Calculated properties

Ag2HgGeO4 (Fmm2, orthorhombic) was studied in r2SCAN with spin–orbit coupling (remark: The undoped crystal's own electrons and holes change the coefficient by 10 μV/K or more up to 10²¹ per cm³ at 300 K, up to 10²¹ at 600 K and up to 10²¹ at 900 K, and the second set's often at heavier doping and lower temperature too. Those values, of which some even have their sign reversed, hang on the overlap, and on giving electrons and holes the same relaxation time. r2SCAN can close a real gap. HSE06 gives these bands a gap of 0.81 eV), where its undoped electrical conductivity over relaxation time along the c axis at room temperature equals 3.1 ×10¹⁸ per Ω m s, its undoped electrical conductivity over relaxation time along the c axis at 600 K equals 5.9 ×10¹⁸ per Ω m s and its undoped electrical conductivity over relaxation time along the c axis at 900 K equals 9.4 ×10¹⁸ per Ω m s.
Electrons in CuAlBr4 (P-42c) was studied in HSE06 with spin–orbit coupling, where its maximum S²σ/τ at room temperature equals 2.3 ×10¹⁰ W/(m K² s), its maximum S²σ/τ at 600 K equals 6.3 ×10¹⁰ W/(m K² s) and its maximum S²σ/τ at 900 K equals 11 ×10¹⁰ W/(m K² s).
Pb5SnS6 (C2/m, monoclinic) was studied in r2SCAN+rVV10, where its per-atom electron population of the occupied Pb(6s) states equals 1.9, its Pb 6s-band center vs. VBM (occupied states) equals -7.73 eV, its per-atom electron population of the occupied Pb(6p) states equals 1.5, its per-atom electron population of the occupied Sn(5s) states equals 1.9, its Sn 5s-band center vs. VBM (occupied states) equals -5.77 eV and its per-atom electron population of the occupied Sn(5p) states equals 1.6.
a film of MgGa2 on AlN (000-1) was studied in r²SCAN, where its specific interface energy γ_i equals 1.61 J/m^2.
Within r²SCAN, V3CoRu2 (P4/mmm) is found to have a magnetic polarization J of 0.37 T and a spin polarization at the Fermi level of 15 %.
CrP4 (C2/c) was studied in PBE, where its atomic volume equals 15.0 A^3/atom.
Within Stillinger-Weber (force field), Cd2Hg2STe3 (P3m1) (+0.5% biaxial strain in the (0001) plane) is found to have an atomic volume of 31.6 A^3/atom.
Within DD-r2SCANH, Tl2SCl6 (Fm-3m, cubic) (on the lattice of Cs2SCl6) is found to have a theoretical VBM–CBM gap of 3.81 eV.